ordered Hf0.8Zr0.2Fe (No. 123); LDA; unit-cell volume 144.9 Å³; number of atoms in the cell 10; volume per atom 14.49 Å³
delta-niobium nitride; PBE; cell volume (Z = 4) 85.76 Å³